Computed values

| compound | space group | method | result |
|---|---|---|---|
| VFe2Pd5 | #55 | DFT-r2SCAN | hull distance 21 meV per atom; E_coh per atom 4.52 eV per atom; total DOS at the Fermi energy 0.66 per eV per atom; bare Sommerfeld coefficient 12.40 mJ/(mol K²); mass density 10.14 g/cm3 |
| Pd8Ge2Te | C2/m | DFT-r2SCAN | hull distance 9 meV per atom; E_coh per atom 4.30 eV per atom; total DOS at the Fermi energy 0.33 per eV per atom; bare Sommerfeld coefficient 8.6 mJ/(mol K²); mass density 10.65 g/cm3; E_form (SOC) -0.397 eV per atom |
| Sr2Pd4BiAs3 | #115 | DFT-r2SCAN | hull distance 66 meV per atom; E_coh per atom 3.84 eV per atom; total DOS at the Fermi energy 0.45 per eV per atom; bare Sommerfeld coefficient 10.6 mJ/(mol K²); mass density 8.08 g/cm3; E_form (SOC) -0.741 eV per atom |
| Ba2PdPt4As3 | #115 | DFT-r2SCAN | hull distance 114 meV per atom; E_coh per atom 4.69 eV per atom; total DOS at the Fermi energy 0.50 per eV per atom; bare Sommerfeld coefficient 11.7 mJ/(mol K²); mass density 11 g/cm3; E_form (SOC) -0.711 eV per atom |
| half-Heusler MgPdSb | - | DFT-r2SCAN | hull distance 0.0 meV per atom; E_coh per atom 3.45 eV per atom; total DOS at the Fermi energy 0.40 per eV per atom; bare Sommerfeld coefficient 2.85 mJ/(mol K²); mass density 6.72 g/cm3; E_form (SOC) -0.664 eV per atom |
| Mg2InGa4 | #1 | DFT-r2SCAN | hull distance 94 meV per atom; E_coh per atom 2.49 eV per atom; total DOS at the Fermi energy 0.29 per eV per atom; bare Sommerfeld coefficient 4.76 mJ/(mol K²); mass density 5.20 g/cm3 |
| Sc6Sn2Si | #189 | DFT-r2SCAN | hull distance 5 meV per atom; E_coh per atom 4.61 eV per atom; total DOS at the Fermi energy 0.45 per eV per atom; bare Sommerfeld coefficient 9.54 mJ/(mol K²); mass density 4.36 g/cm3; E_form (SOC) -0.684 eV per atom |
| La2IrAuC | #123 | DFT-r2SCAN | hull distance 0.0 meV per atom; E_coh per atom 5.93 eV per atom; total DOS at the Fermi energy 0.41 per eV per atom; bare Sommerfeld coefficient 4.80 mJ/(mol K²); mass density 10.1 g/cm3; E_form (SOC) -0.723 eV per atom |